LDA+U run on AuSe2NbO7 (Cmcm, #63) finished: conventional cell volume = 573.1 Å³, number of atoms in the cell = 44
r²SCAN+SOC run on SnNbTa (I4mm, #107) finished: unit cell volume = 114.2 Å³, number of formula units Z = 2
HSE06+D3(BJ) run on SnNbHf2S8 (P2/m, #10) finished: unit cell volume = 246.2 Å³, number of atoms in the cell = 12
SevenNet-l3i5 (machine-learned potential) run on Mg2Y3Zn (P-3m1) finished: unit cell volume = 154.3 Å³, number of atoms in the cell = 6, volume per atom = 25.72 Å³
SG4 run on Hf5NbC6 (P-3m1, #164) finished: unit cell volume = 143.6 Å³, number of formula units Z = 1
GFN1-xTB (tight binding) run on InAs (Cmc21, #36) finished: cell volume V (Z = 4) = 224.8 Å³, volume per atom = 28.11 Å³
r2SCAN run on Ru5Ni3 (P3m1) finished: unit cell volume = 100.5 Å³, number of atoms in the cell = 8
vdW-DF3-opt1 run on Sn2Se3 (R-3m, #166) finished: unit-cell volume (hexagonal axes) = 383.2 Å³, number of atoms in the cell = 15